Computed values

| Formula | Space group | Theory | Result |
|---|---|---|---|
| Ca3Ge2 | P4/mbm | r2SCAN | field gradient Vzz (Ge) -8.30 ×10²¹ V/m²; quadrupole coupling size (Ge) 39.4 MHz; highest NQR line (Ge) 6.37 MHz |
| ScTlTe₂ | P6₃/mmc, No. 194 | r2SCAN+rVV10 | field gradient Vzz (Tl) -6.65 ×10²¹ V/m²; field gradient's asymmetry (Tl) 0.00; field gradient Vzz (Sc) -0.47 ×10²¹ V/m²; field gradient's asymmetry (Sc) 0.00; quadrupole coupling size (Sc) 2.49 MHz; highest NQR line (Sc) 0.534 MHz |